Simulation summary

PdNbI6 (space group C2/m) was studied in r2SCAN+rVV10, where its ΔE$_f$ equals -0.42 eV per atom.
AuSn$_4$InSb$_4$ (space group P2) was studied in MGGAC, where its calculated energy gap equals 0.00 eV.
Within r2SCAN+rVV10, a GeS(100)/SrCuAs(0001) stack is found to have a work of separation per unit area of 0.81 J m⁻², a shortest interatomic distance across the interface of 3.17 Å and an interface dipole Δ of 1.63 eV.
Within r2SCAN+rVV10, ScAlSe3 (space group Ama2) is found to have an energy above hull (E$_{hull}$) of 25 meV/atom, a crystal binding energy relative to isolated atoms of 4.68 eV per atom and a mass per unit volume of 3.89 g/cc.
Y$_2$MnNpO$_8$ (space group C2/m) was studied in DFT (r2SCAN), where its energy above hull (E$_{hull}$) equals 165 meV/atom, its crystal binding energy relative to isolated atoms equals 6.23 eV per atom, its mass per unit volume equals 5.97 g/cc and its formation energy with SOC equals -3.045 eV per atom.
Ag$_6$Au$_2$Ga (space group C2/m) was studied in DFT (r2SCAN), where its density of states at the Fermi level with spin-orbit coupling equals 0.27 per eV per atom.
Sc$_2$Se$_3$ (space group R$\bar{3}$m) (absolute temperature 300 K) was studied in r2SCAN+rVV10, where its median group velocity of heat-carrying phonons along the direction of lowest thermal conductivity equals 1.6 km/s and its median lifetime of the phonons responsible for heat conduction along the hardest heat-flow direction equals 58 ps.
C8H32B6CrO2 (space group P21/c) (at 3 GPa) was studied in hybrid DFT (HSE06) (remark: not the ground state; doubtful: the run may have ended in a false, metastable or unconverged electronic or spin state), where its net magnetization equals 0.04 μB/atom.
CsAlP$_2$Se$_2$S$_5$ (space group C2) was studied in r2SCAN+rVV10, where its average electron effective mass equals 0.86 m0.
Within DFT (r2SCAN), CuGa$_{12}$Al$_6$ (space group R$\bar{3}$) is found to have a ΔE$_f$ of 0.11 eV per atom.
a CoSi$_2$(111)/hexagonal CdS(11$\bar{2}$0) stack was studied in r2SCAN+rVV10, where its shortest interatomic distance across the interface equals 2.26 Å and its interface dipole Δ equals 0.517 eV.
GaP(110) on TlCl(110) was studied in r2SCAN+rVV10 with HSE06 band edges, where its valence-band edge of GaP above that of TlCl equals 1.48 eV and its conduction-band edge of GaP above that of TlCl equals 1.42 eV.
Conduction-band electrons in LaCoAl$_4$ (space group Pmma) was studied in HSE06 + spin-orbit coupling, where its maximum power factor divided by relaxation time at room temperature equals 7.1 ×10¹⁰ W/(m K² s), its maximum power factor divided by relaxation time at 600 K equals 16 ×10¹⁰ W/(m K² s) and its maximum power factor divided by relaxation time at 900 K equals 17 ×10¹⁰ W/(m K² s).
Na$_2$Al$_2$Si$_3$O$_{10}$·3H$_2$O (space group Cc) was studied in DFT (r2SCAN), where its single-crystal elastic constant C46 equals -6.3 GPa.
Within DFT (r2SCAN), PbAlF5 (space group I4/m) is found to have a 2p orbital population per F atom (occupied states) of 5.7 and a mean energy of the filled fluorine 2p states measured from the valence band edge of -2.43 eV.
YRuRhB$_2$ (space group I$\bar{4}$m2) was studied in DFT (r2SCAN), where its CIE L* equals 71, its CIELAB a* equals -1, its b* equals 1 and its chroma in the CIE L*a*b* colour space equals 1.
Within hybrid DFT (HSE06), K$_2$C$_2$ (space group I4$_1$/acd) is found to have a net magnetization of 0.00 μB/atom.
Hg$_2$NpBr$_4$ (space group P$\bar{1}$) was studied in r2SCAN+U, where its energy above hull (E$_{hull}$) equals 52 meV/atom and its mass per unit volume equals 6.61 g/cc.
Within DFT (r2SCAN), Hf5N2 (space group C2/c) is found to have a shear modulus μ of 88.0 GPa, an elastic modulus (E) of 226 GPa, a transverse contraction ratio of 0.28, a mass per unit volume of 13.3 g/cc, an inverse volume compressibility of 174 GPa and a universal elastic anisotropy (A$_U$) of 0.64.
Within DFT (r2SCAN), CaYCuS$_3$ (space group Pnma) is found to have a 4d orbital population per Y atom (occupied states) of 1.8, a 3d orbital population per Cu atom (occupied states) of 9.7, a mean energy of the filled copper 3d states measured from the valence band edge of -2.11 eV, a 3p orbital population per S atom (occupied states) of 5.0 and a mean energy of the filled sulfur 3p states measured from the valence band edge of -3.21 eV.
PbMnPuO$_6$ (space group P$\bar{3}$1c) was studied in DFT (r2SCAN), where its effective density of states at the valence band edge at room temperature equals 8.6e+20 cm⁻³, its energy separation to the next valence band of the same spin equals 0.00 eV and its absolute energy difference between the majority- and minority-spin VBMs equals 0.24 eV.
Within r2SCAN+rVV10, AgCl4F (space group C2/c) is found to have a volume of 24.7 Å3/atom.
CsB$_3$O$_3$F$_2$(OH)$_2$ (space group P2$_1$/c) was studied in DFT (r2SCAN), where its energy above hull (E$_{hull}$) equals 0.0 meV/atom, its crystal binding energy relative to isolated atoms equals 5.47 eV per atom and its mass per unit volume equals 2.80 g/cc.
Within r2SCAN+DMFT at 600 K with a fixed double counting, Ti$_5$Ge$_3$ (space group P6$_3$/mcm) (double counting: fixed, bands: r2scan, kelvin: 600) is found to have a magnetic-ion contribution to the states at the poorer edge of the DMFT gap (0 if there is no gap or a wide band sets it) of 0.00 %.
A neutral Sc vacancy (next to 6 Se) in ScSbSe2Te (space group P1) (30-atom cell) was studied in r2SCAN+D3(BJ), where its average nearest-neighbor outward relaxation at the defect site equals 0.134 Å and its max. displacement of host atoms equals 0.229 Å.
a (01$\bar{1}$2)-oriented MgB$_9$N surface (space group R$\bar{3}$m) (top layer Mg (out of MgN), then N (out of MgN) and B, from the bulk band edges) was studied in DFT (r2SCAN), where its surface IP equals 4.87 eV.
Within DFT (r2SCAN), Ti$_2$RhGa (space group Cmmm) is found to have a Ga-site V$_{zz}$ of -7.05 ×10²¹ V/m², an EFG asymmetry (Ga) of 0.79, an unsigned quadrupole coupling constant (QCC) of Ga of 29.1 MHz and a highest pure quadrupole resonance frequency of gallium of 16.0 MHz.
Within r2SCAN+U, CsVMo2O8 (space group P-3m1) (remark: has imaginary modes; without LO-TO splitting) is found to have a top zone-centre optical mode of 962 cm^-1.
rutile-like manganese(II) dicyanamide was studied in r2SCAN shifted to the HSE06 gap, where its n$_a$(589 nm) equals 1.51, its RI at 589 nm (along b) equals 1.54 and its refractive index along the c axis at 589 nm equals 2.05.
Ba$_2$Zn$_2$Bi$_3$ (space group Cmcm) was studied in r2SCAN+rVV10, where its ⟨q$_{Bader}$⟩(Ba) equals 1.22 e, its ⟨q$_{Bader}$⟩(Zn) equals 0.02 e and its ⟨q$_{Bader}$⟩(Bi) equals -0.83 e.
Within hybrid DFT (HSE06), Cu$_2$Pt$_4$SiB$_2$S$_{10}$ (space group P222$_1$) (temperature: 300) is found to have a κ$_L$,c (300 K, BTE, HSE06) of 17.49 W/(m·K).
Within r2SCAN + spin-orbit coupling, ordered Sn$_{0.25}$Ge$_{0.75}$S (space group Pm) (remark: The undoped crystal's own electrons and holes change the coefficient by 10 μV/K or more up to 10¹⁸ per cm³ at 900 K, and the second set's often at heavier doping and lower temperature too. Those values hang on the gap, and on giving electrons and holes the same relaxation time. r2SCAN usually makes a gap too narrow. HSE06 gives these bands a gap of 1.45 eV) is found to have a S (undoped, highest-σ direction, 600 K) of -418 μV K⁻¹, a S (undoped, highest-σ direction, 900 K) of -362 μV K⁻¹, a thermoelectric power of the undoped crystal along its second-best conducting axis at 600 K of -642 μV K⁻¹, a thermoelectric power of the undoped crystal along its second-best conducting axis at 900 K of -480 μV K⁻¹, an intrinsic S at T = 600 K along the principal axis with the smallest σ of 285 μV K⁻¹ and an intrinsic S at T = 900 K along the principal axis with the smallest σ of 161 μV K⁻¹.